Within r2SCAN, CsAgSiF6 [P312] is found to have a shortest Si–F distance of 1.70 Å, a shortest Ag–F distance of 2.45 Å and a shortest Cs–F distance of 3.00 Å.

Within r2SCAN, Co4RhIr3 [C2/m, monoclinic] is found to have an E_form of 0.1 eV/atom.

ZrSe2S [P21/m] (at 300 K) was studied in r2SCAN+rVV10, where its median phonon group velocity (heat-carrying modes, κ_max direction) equals 2.1 km s⁻¹ and its median τph (heat carriers, highest-κ direction) equals 19 ps.

ZnTe [P6_422, hexagonal] (-2.4% [1-100] uniaxial strain) was studied in PBEsol, where its total energy per atom referenced to zero strain equals 3.587 meV/atom and its axial stress under uniaxial loading (tensile positive) equals -1.674 GPa.

CaPt3B [P4mm, tetragonal] was studied in SevenNet-l3i5 (machine-learned potential), where its lowest zone-center optical phonon frequency (negative if imaginary) equals 76.49 cm-1.

AuS [C2/m, monoclinic] (T = 600 K) was studied in r2SCAN+rVV10, where its cutoff frequency for 50% of the phonon heat transport in 100 nm grains equals 63 cm-1 and its cutoff frequency for 90% of the phonon heat transport in 100 nm grains equals 130 cm-1.

A native Sc interstitial in Y5ScN6 [C2/m, monoclinic] (under the most favorable growth conditions for the defect) was studied in r2SCAN with HSE06 band edges (remark: further charges may be stable), where its E_form at the VBM (q = +1) equals 2.62 eV and its E_form at the VBM (q = 0) equals 3.68 eV.

Within PBEsol, Lu substituting for Y (next to 3 P and 3 Te) in Y8P3Te4Se [R-3m, rhombohedral] (on 1 of 16 sublattice sites) is found to have a substitution energy E_sub of 0.3 eV.

SrAgBr6 [P-1, triclinic] was studied in HSE06, where its computed Eg^dir equals 1.14 eV.

Sr2Cu3O4I2 [I4/mmm, tetragonal] was studied in r2SCAN, where its formation energy relative to the convex hull equals 18 meV/atom, its E_coh equals 4.17 eV/atom, its theoretical density equals 5.13 g/cm3 and its ΔEf with SOC equals -1.511 eV/atom.

Ba2RuF8 [C2/m, monoclinic] was studied in r2SCAN shifted to the HSE06 gap, where its n∞ equals 1.54, its ε_inf equals 2.37, its n(589 nm) equals 1.55, its static electronic birefringence equals 0.059, its double refraction for 589 nm light equals 0.064 and its Abbe no. equals 53.

Sb-121 Moessbauer spectrometry of Zr4C2Sb [Cmcm, orthorhombic] was studied in r2SCAN, where its chemical isomer shift of antimony with respect to InSb equals 1.85 mm/s, its Sb quadrupole coupling constant equals 4.11 mm/s, its main component Vzz of the EFG tensor at Sb equals -9.37 ×10²¹ V/m² and its EFG asymmetry (Sb) equals 0.44.